Computed values

Crystal  Space group  Case  Functional  Remark  Result  experiment
Sr3P4  Fdd2, No. 43  (010) surface, SrP termination above SrP2  r2SCAN+rVV10  -  surface energy 0.7 J m⁻²  -
SrAu2S2  I4_1/amd, No. 141  Sr-on-Au antisite (SrAu)  r2SCAN+rVV10 with HSE06 band edges  -  donor level (0/+) above Ev 1.77 eV; donor ionization energy (0/+) 0.66 eV; acceptor ionization energy (−/0) 2.24 eV; acceptor level (−/0) below Ec 0.19 eV  -
TaMo5  C2/m  -  r²SCAN  -  free-carrier plasma energy without interband screening 7.26 eV; minimum unscreened plasma energy over polarizations 7.10 eV; first (lowest) plasmon energy 11.06 eV; −ε1/ε2 at 633 nm 0.02; solar energy absorption of an opaque layer 34 %; visible light transmittance of a 10 nm film 15 %  -
NiCr5S8  P2/m, No. 10  -  r²SCAN  -  frequency of the highest phonon mode 375 cm⁻¹; average phonon frequency ⟨ω⟩ 239 cm⁻¹; Debye characteristic temperature from the first moment of the phonon spectrum 459 K; widest phononic band gap 0 cm⁻¹; ZPE 44.5 meV per atom; specific heat at constant volume at 298 K 0.539 J g⁻¹ K⁻¹  -
Zr3Bi  P4/mmm, No. 123  -  r²SCAN  -  ρλ product along the least favorable axis 13.7 ×10⁻¹⁶ Ω m²  -
SrHg2F8  I422  -  r²SCAN  -  volume 17 Å³/atom  -
Cu3GeSe4  I-42m  (001) surface  r2SCAN+rVV10  -  electron work function 5.5 eV  -
Cu3Al(001) [Pmmn]/arsenic(0001) [R-3m] interface  -  -  r2SCAN+rVV10  -  W_sep 1.02 J m⁻²; d_min (film–substrate) 2.33 Å; contact potential difference V_CPD 0.38 eV  -
Tb4Rh7Sb6  Im-3m, No. 229  -  r²SCAN  -  DOS(EF) (with SOC) 0.47 per eV per atom  -
LiTl2CuTe2  Ibam, No. 72  -  r2SCAN+SOC  -  energy separation of the spin-split valence bands 0.00 meV; valence-band spin-splitting constant 0.00 eV Å; spin splitting ΔCB 0.00 meV; spin-splitting coefficient α for conduction electrons 0.00 eV Å  -
Ca2Pd3AgSb4  P-4m2, No. 115  -  r²SCAN  -  interband imaginary permittivity ε″ at 0.5 eV 86; interband imaginary permittivity ε″ at 0.75 eV 44; interband imaginary permittivity ε″ at 1 eV 34; interband imaginary permittivity ε″ at 1.25 eV 23; interband imaginary permittivity ε″ at 1.5 eV 13; interband imaginary permittivity ε″ at 2 eV 6.1  -
Ga2Te3 (digallium tritelluride)  I4_1md, No. 109  -  SevenNet-l3i5 (machine-learned potential)  -  heat of formation -0.3 eV per atom  Ga2Te3 (α, F-43m): formation enthalpy = -239 kJ/mol
FeVO3  P2_1/c, No. 14  -  r2SCAN+U shifted to the HSE06 gap  -  theoretical absorption onset relative to the band gap 0.07 eV; energy at which direct absorption first reaches 10 per micrometre 2.18 eV; α at 589 nm (direct transitions only) 4.5 per μm; ideal solar conversion efficiency of a 0.5 micron thick PV cell without phonon-assisted absorption 21.0 %  -
Zr3Cu  P4/mmm, No. 123  (001) surface, Cu termination above Zr  r²SCAN  -  electron work function 4.3 eV  -
C10H13NO3  P-1  -  r2SCAN+rVV10  -  average electron effective mass 9.30 m0  -
Bi4As3S  Pm, No. 6  (100) surface, 2 Bi termination above S  r2SCAN+rVV10  -  electron work function 3.9 eV  -
Ti2Pt2Cu2InAl  P-4m2  -  r²SCAN  -  R at λ = 450 nm 38 %; R at λ = 550 nm 45 %; R at λ = 633 nm 50 %; R at λ = 650 nm 51 %  -
Li2Nb4O11  C2/m, No. 12  -  r2SCAN+rVV10 shifted to the HSE06 gap  -  refractive index along the b axis at 589 nm 2.01; index of refraction at 589 nm for light polarized 17° from the c-axis 2.08; n (λ = 589 nm, E at 51° to a) 2.13  -
K4Ag3AuZr2S8  C2  -  HSE  doubtful  hole effective mass mh* harmonically averaged over directions 0.766 m0  -
MnPd15Zn4  P4/mmm, No. 123  -  r²SCAN  -  volume 15 Å³/atom  -
VSbF8  C2, No. 5  -  r2SCAN+rVV10  -  net magnetic moment μ 0.0 Bohr magnetons per atom  -
Rb2WCl6  C2/m, No. 12  -  r2SCAN+U+rVV10 shifted to the HSE06 gap  -  index of refraction at 589 nm for light polarized 61° from the c-axis 1.98; n (λ = 589 nm, E at 26° to a) 1.99; refractive index along the b axis at 589 nm 2.00  -
GaAl4Sb5  Imm2  Sb vacancy, site 2b at 0 0.5 0.75, in the growth that favours it most  r2SCAN+rVV10 with HSE06 band edges  further charges may be stable  formation energy for EF in the middle of the band gap 2.83 eV  -
Sr3Ni2Rh7  R-3m, No. 166  -  r²SCAN  -  bare plasma frequency ωpl 3.42 eV; vF,rms 3.15 ×10⁵ m/s; bulk resistivity × electron mean free path 15.3 ×10⁻¹⁶ Ω m²; lowest Drude plasma frequency 1.55 eV; max. plasma freq. 4.04 eV; figure of merit ρλ along the optimal transport axis 11.4 ×10⁻¹⁶ Ω m²  -